First-principles data

Calculations on ordered Mg₀.₂₅Cd₀.₇₅Te (space group P4̄3m) with r²SCAN+rVV10 yield a m_e* of 0.13 m₀.

Calculations on gallium antimonide-I with r²SCAN+rVV10 yield a calculated band gap E_g of 0.52 eV. When GaSb (F-43m) is measured, the band gap is 0.73 eV (zincblende, 300 K).

Calculations on Cu3GeTe4 (space group Pmn21) with r²SCAN+rVV10 yield a mean Bader basin volume V_Bader of Cu of 16.5 Å3, a mean Bader basin volume V_Bader of Ge of 21.0 Å3 and a mean Bader basin volume V_Bader of Te of 33.9 Å3.

With r²SCAN+SOC, we obtain for the lanthanum ruthenium germanide La₂Ru₃Ge₅ (space group Ibam) (remark: The undoped crystal's own electrons and holes change the coefficient by 10 μV/K or more up to 10²¹ per cm³ at 300 K, up to 10²¹ at 600 K and up to 10²¹ at 900 K, and the second set's often at heavier doping and lower temperature too. Those values hang on the overlap, and on giving electrons and holes the same relaxation time. HSE06 gives these bands no gap) an intrinsic a-axis thermopower at room temperature of 36 μV K⁻¹, an intrinsic a-axis thermopower at 600 K of 14 μV K⁻¹, an intrinsic a-axis thermopower at 900 K of 12 μV K⁻¹, an intrinsic Seebeck coefficient along the b axis at room temperature of 13 μV K⁻¹, an intrinsic Seebeck coefficient along the b axis at 600 K of 14 μV K⁻¹ and an intrinsic Seebeck coefficient along the b axis at 900 K of 12 μV K⁻¹.

With optB86b-vdW, we obtain for Y2CuAgSn (space group Pm) (remark: doubtful: it includes the strain energy of another functional's geometry) a mixing energy relative to Y₂Cu₂Sn and Y₂Ag₂Sn in the Cmmm structure of 12.56 meV per atom.

With r²SCAN, we obtain for the (201̄) surface plane of strontium copper sulfide Sr₂Cu₂S₃ (space group C2/m) (outermost layer Cu, subsurface S) a surface energy γ of 0.48 J m⁻².

With r²SCAN+U, we obtain for glaucochroite (CaMnSiO₄) a m*_h,b of 12 m₀, a c-axis hole mass m_h,c of 15 m₀ and an effective mass of holes in the a direction of 24 m₀.

With r²SCAN+rVV10, we obtain for TiTe₂(0001) deposited on Pb(111) a work of separation per unit area of 0.60 J m⁻², a shortest nearest-neighbor distance across the interface of 3.27 Å and a work function difference (TiTe₂ minus Pb) of 1.23 eV.